{"formula": "B2CrV2", "sg": "P4/mbm, #127", "xc": "DFT (r2SCAN)", "principal EFG component Vzz at the V site [×10²¹ V/m²]": 0.82, "V-site field-gradient asymmetry parameter": 0.57, "V quadrupolar coupling constant CQ (absolute value) [MHz]": 1.03, "max. NQR freq. (V) [MHz]": 0.213, "principal EFG component Vzz at the Cr site [×10²¹ V/m²]": 1.43, "Cr-site field-gradient asymmetry parameter": 0.00}
{"formula": "C2HAg2ClN2S2", "sg": "P2_1/c, #14", "xc": "r²SCAN+rVV10", "principal EFG component Vzz at the H site [×10²¹ V/m²]": 2.65, "H-site field-gradient asymmetry parameter": 0.09, "H quadrupolar coupling constant CQ (absolute value) [MHz]": 0.183, "max. NQR freq. (H) [MHz]": 0.142, "principal EFG component Vzz at the Cl site [×10²¹ V/m²]": -2.63, "Cl-site field-gradient asymmetry parameter": 0.29}
{"formula": "B4MoTi3", "sg": "Pm, #6", "xc": "DFT (r2SCAN)", "principal EFG component Vzz at the Mo site [×10²¹ V/m²]": 2.26, "Mo-site field-gradient asymmetry parameter": 0.33, "Mo quadrupolar coupling constant CQ (absolute value) [MHz]": 1.20, "max. NQR freq. (Mo) [MHz]": 0.353}
{"formula": "GdPd2Th", "sg": "Amm2, #38", "xc": "DFT (r2SCAN)", "principal EFG component Vzz at the Gd site [×10²¹ V/m²]": -3.85, "Gd-site field-gradient asymmetry parameter": 0.07, "Gd quadrupolar coupling constant CQ (absolute value) [MHz]": 118, "max. NQR freq. (Gd) [MHz]": 59.2, "principal EFG component Vzz at the Th site [×10²¹ V/m²]": -9.36, "Th-site field-gradient asymmetry parameter": 0.66}
{"formula": "Cl12Na2Sr5", "sg": "C2/m, #12", "xc": "r²SCAN+rVV10", "principal EFG component Vzz at the Na site [×10²¹ V/m²]": -0.36, "Na-site field-gradient asymmetry parameter": 0.10, "Na quadrupolar coupling constant CQ (absolute value) [MHz]": 0.909, "max. NQR freq. (Na) [MHz]": 0.455}
{"formula": "Mg(SH)I", "sg": "P63mc", "xc": "r²SCAN+rVV10", "principal EFG component Vzz at the I site [×10²¹ V/m²]": 2.47, "I-site field-gradient asymmetry parameter": 0.00, "I quadrupolar coupling constant CQ (absolute value) [MHz]": 41.1, "max. NQR freq. (I) [MHz]": 12.3}
{"formula": "Ti2AgAu", "sg": "P4mm", "xc": "DFT (r2SCAN)", "principal EFG component Vzz at the Ag site [×10²¹ V/m²]": -6.10, "Ag-site field-gradient asymmetry parameter": 0.00}
{"formula": "chalcopyrite silver gallium diselenide", "xc": "r²SCAN+rVV10", "principal EFG component Vzz at the Ag site [×10²¹ V/m²]": 4.71, "Ag-site field-gradient asymmetry parameter": 0.00, "principal EFG component Vzz at the Ga site [×10²¹ V/m²]": 0.047, "Ga-site field-gradient asymmetry parameter": 0.01, "Ga quadrupolar coupling constant CQ (absolute value) [MHz]": 0.195, "max. NQR freq. (Ga) [MHz]": 0.097}
{"formula": "KBi(SO4)Cl2", "sg": "P212121", "xc": "DFT (r2SCAN)", "principal EFG component Vzz at the K site [×10²¹ V/m²]": -1.70, "K-site field-gradient asymmetry parameter": 0.70, "K quadrupolar coupling constant CQ (absolute value) [MHz]": 2.47, "max. NQR freq. (K) [MHz]": 1.33, "principal EFG component Vzz at the Bi site [×10²¹ V/m²]": -40.3, "Bi-site field-gradient asymmetry parameter": 0.77}
{"formula": "Ba2ZnAlF9", "sg": "Pnma", "xc": "DFT (r2SCAN)", "principal EFG component Vzz at the Zn site [×10²¹ V/m²]": 1.14, "Zn-site field-gradient asymmetry parameter": 0.00, "Zn quadrupolar coupling constant CQ (absolute value) [MHz]": 3.35, "max. NQR freq. (Zn) [MHz]": 1.01, "principal EFG component Vzz at the Al site [×10²¹ V/m²]": 0.31, "Al-site field-gradient asymmetry parameter": 0.67}
{"formula": "C20H20CuN10O8", "sg": "P-1, #2", "xc": "r²SCAN+rVV10", "principal EFG component Vzz at the Cu site [×10²¹ V/m²]": -9.37, "Cu-site field-gradient asymmetry parameter": 0.20, "Cu quadrupolar coupling constant CQ (absolute value) [MHz]": 49.9, "max. NQR freq. (Cu) [MHz]": 25.1}
{"formula": "Ir5NbTa4", "sg": "P4/mmm, #123", "xc": "DFT (r2SCAN)", "principal EFG component Vzz at the Nb site [×10²¹ V/m²]": -0.66, "Nb-site field-gradient asymmetry parameter": 0.00, "Nb quadrupolar coupling constant CQ (absolute value) [MHz]": 5.07, "max. NQR freq. (Nb) [MHz]": 0.846}